Compound, Space group, Theory, Frequency of the most intense IR-active phonon [cm⁻¹], IR intensity of the most intense mode [km/mol], sum of IR intensities [km/mol], Highest polar longitudinal optical phonon frequency [cm⁻¹], experiment
AlAs, P42/mnm, r2SCAN, 336, 293, 718, 415, AlAs (F-43m): zone-centre LO phonon = 404.1 cm⁻¹ (Raman)
V4Y3LaO16, #21, r2SCAN, 786, 5622, 23578, 960, -
PdCaF5, #15, r²SCAN and HSE06, 568, 654, 2147, 679, -
Au3AsS3, #161, r2SCAN, 327, 217, 476, 371, -
AlInMnSe4, #82, r²SCAN+rVV10 and HSE06, 365, 526, 1625, 384, -
TiPb9O11, #75, r²SCAN+rVV10 and r²SCAN, 255, 5461, 21076, 755, -
CuSc5Te8, F-43m, r²SCAN+rVV10 and r²SCAN, 179, 3443, 5401, 262, -
IrMnZnO6, #163, r²SCAN+U and HSE06, 469, 8295, 12226, 706, -